Simulation summary

Formula, Space group, Method, E_f [eV/atom], observed
CoBeB, Pnma, r2SCAN meta-GGA, -0.1, -
B1 hafnium mononitride, -, r2SCAN meta-GGA, -2.0, "formation enthalpy = -88.2 kcal/mol (B1, 298 K)"
KCd4P3, "R-3m, No. 166", HSE06 hybrid DFT, -0.3, -
indium(I) oxide, "P-3m1, No. 164", HSE06+D3, -0.6, -
La4O4Se3, Amm2, r2SCAN meta-GGA, -3.1, -
RbGaO2, "Pna2_1, No. 33", r2SCAN meta-GGA, -2.0, -
SrGeP2, "I-42d, No. 122", r2SCAN+rVV10, -0.7, -
CsRbTe, "Pnma, No. 62", r2SCAN+rVV10, -1.2, -